At the HSE level, triclinic C22H25NO5S [No. 1] shows a calculated energy gap of 4.70 eV. At the r2SCAN + spin-orbit coupling level, monoclinic Au2TeS [No. 8] (remark: The undoped crystal's own electrons and holes change the coefficient by 10 μV/K or more up to 10²⁰ per cm³ at 300 K, up to 10²¹ at 600 K and up to 10²¹ at 900 K, and the second set's often at heavier doping and lower temperature too. Those values, of which some even have their sign reversed, hang on the overlap, and on giving electrons and holes the same relaxation time. r2SCAN can close a real gap. HSE06 gives these bands no gap) shows an undoped Seebeck coefficient at 300 K of -5 μV/K, an undoped Seebeck coefficient at 600 K of -12 μV/K and an undoped Seebeck coefficient at 900 K of -18 μV/K. According to r2SCAN+rVV10, GeVSe3 [P-1] has a density of states effective mass of holes of 11 m0, an effective valence band density of states (300 K) of 9e+20 cm⁻³ and a separation of the two highest valence bands in the VBM spin channel of 0.01 eV. At the r2SCAN+rVV10 level, cubic Ba6Ge2NF [No. 225] shows an elastic tensor component C11 of 81.3 GPa, an elastic tensor component C12 of 16.8 GPa and an elastic tensor component C44 of 22.1 GPa. According to r²SCAN, cubic Ru2Ag2O7 [No. 227] has a C_abs/V of a small sphere in water (400–700 nm) of 27 μm²/μm³ and a C_abs/V of a small sphere in water (700–1350 nm) of 7.1 μm²/μm³. At the PET-OMat-S (machine-learned potential) level, tetragonal CoCuYP2 [No. 119] shows an enthalpy of formation of -0.82 eV per atom. At the r²SCAN level, Hf2NbIn [P4/mmm] shows a density of states at the Fermi level with spin-orbit coupling of 0.83 per eV per atom. At the r²SCAN level, orthorhombic GaF3 [No. 63] (temp. 600 K) shows a force from third-order IFCs as % of that from second-order IFCs at classical thermal displacements of 25, a percentage contribution of four-phonon processes to the scattering of heat-carrying phonons of 15 and a Wigner coherence term as a percentage of total κL of 25. According to r²SCAN, monoclinic NiCo5 [No. 8] has a ⟨q_Bader⟩(Co) of 0.03 e and a ⟨q_Bader⟩(Ni) of -0.17 e. According to HISS+SOC, trigonal ZnCd3STe3 [No. 156] has an electron band mass of 0.15 m0. At the r²SCAN level, triclinic TiAlCa2Si2O9F [No. 1] shows an enthalpy of formation of -3.38 eV per atom. According to PET-OMAD-S (machine-learned potential), Mg3PCl3 [Pm-3m] (remark: without LO-TO splitting) has a highest-frequency Γ mode without LO–TO splitting of 339 cm^-1.